We ran DFT (r2SCAN) on Li8GeO6 [R-3] and found that its cell volume (hexagonal axes, 45 atoms) is 357.8 Å³ and its volume per atom is 7.950 Å³.
When Te2Se [R3m] is calculated with r²SCAN+D3(BJ), the cell volume (hexagonal axes) is 277.4 Å³, the number of atoms in the cell is 9 and the volume per atom is 30.82 Å³.
When Li4Al3GaSe8 [I-4m2] is calculated with DFT (r2SCAN), the cell volume is 733.1 Å³ and the number of formula units Z is 2.
We ran SevenNet-l3i5 (machine-learned potential) on K2Ag2ZrTe4 [C222] and found that its cell volume (18 atoms) is 635.8 Å³.
We ran DFT (r2SCAN) on BaRh2B2 [Fddd] and found that its cell volume (40 atoms) is 640.4 Å³.
When Y3Co7Ga2 [R-3m] is calculated with DFT (r2SCAN), the cell volume (hexagonal axes, 36 atoms) is 545.0 Å³.
When La3Mg3AuTl2 [P-62m] is calculated with DFT (r2SCAN), the cell volume is 248.7 Å³, the number of atoms in the cell is 9 and the volume per atom is 27.63 Å³.
We ran r²SCAN+rVV10 on Sb2SiTe4 [R-3m] and found that its cell volume (hexagonal axes, 21 atoms) is 636.5 Å³.
We ran MACE-MPA-0 (machine-learned potential) on Ge6SnS3Se4 [Cm] and found that its cell volume is 649.7 Å³ and its number of formula units Z is 2.
We ran RPBE on B2 RhAl [Pm-3m] and found that its cell volume (2 atoms) is 27.52 Å³.
We ran DFT (PBE) on MgHfO3 [R3c] and found that its cell volume (hexagonal axes) is 347.3 Å³ and its number of atoms in the cell is 30.
When C3Si2 [Imm2] is calculated with HISS, the cell volume is 185.7 Å³, the number of formula units Z is 4 and the volume per atom is 9.284 Å³.
When Cu3Ag [I4/mmm] is calculated with PET-MAD-S 1.6 (machine-learned potential), the cell volume (Z = 2) is 103.8 Å³ and the volume per atom is 12.98 Å³.
When Ta4Fe4BiSb3 [P-43m] is calculated with DFT (r2SCAN), the cell volume is 210.4 Å³, the number of atoms in the cell is 12 and the volume per atom is 17.53 Å³.
We ran r²SCAN+D3(BJ) on C12H8Br2AuN4 [P-1] and found that its cell volume (27 atoms) is 337.8 Å³.
When rock-salt CdS [Fm-3m] is calculated with DFT (PBE), the cell volume is 165.3 Å³, the number of atoms in the cell is 8 and the volume per atom is 20.66 Å³.
We ran r²SCAN+rVV10 on Li7Ag2As3 [P6_3/mcm] and found that its cell volume (Z = 2) is 394.8 Å³.
We ran vdW-DF2 on C14 ZrAl2 and found that its cell volume is 218.8 Å³, its number of atoms in the cell is 12 and its volume per atom is 18.23 Å³.
When TiSSe [P6_3mc] is calculated with PBE+D3(BJ), the cell volume (Z = 2) is 118.1 Å³.
When K2Pd4As2F [R-3m] is calculated with DFT (r2SCAN), the cell volume (hexagonal axes) is 548.6 Å³, the number of formula units Z is 3 and the volume per atom is 20.32 Å³.
We ran DFT (r2SCAN) on alpha-ZnP2 and found that its cell volume is 471.8 Å³ and its number of formula units Z is 8.
We ran DFT (PBEsol) on InAlO3 [R-3] and found that its cell volume (hexagonal axes, 30 atoms) is 316.8 Å³.
When Ca5Pt2Sn [I4/mcm] is calculated with DFT (r2SCAN), the cell volume (32 atoms) is 883.8 Å³.
When TiTa4N5 [P6_3/mmc] is calculated with DFT (r2SCAN), the cell volume (20 atoms) is 210.0 Å³ and the volume per atom is 10.50 Å³.
When CuBe2O2F [R-3m] is calculated with r²SCAN+U, the cell volume (hexagonal axes, 18 atoms) is 151.6 Å³.
We ran PET-OMat-S (machine-learned potential) on InGa5Sb6 [P3m1] and found that its cell volume (12 atoms) is 373.7 Å³.
When GeTe2 [P3121] is calculated with PET-MAD-S 1.6 (machine-learned potential), the cell volume is 308.8 Å³ and the number of atoms in the cell is 9.
When TiRu3Al2 [P-3m1] is calculated with DFT (r2SCAN), the cell volume is 81.87 Å³ and the number of atoms in the cell is 6.
When Nb2O5 [C2/m] is calculated with DFT (PBE), the cell volume (14 atoms) is 256.0 Å³ and the volume per atom is 18.29 Å³.
We ran rMS-RPBEl on TiCrRu4Ir2 [Cmmm] and found that its cell volume (Z = 2) is 218.1 Å³.
When TiSiO4 [Cmmm] is calculated with DFT (PBEsol), the cell volume is 109.4 Å³, the number of atoms in the cell is 12 and the volume per atom is 9.115 Å³.
We ran rigid-ion Morse (force field) on GeSi2O6 [C2] and found that its cell volume is 247.4 Å³, its number of formula units Z is 2 and its volume per atom is 13.74 Å³.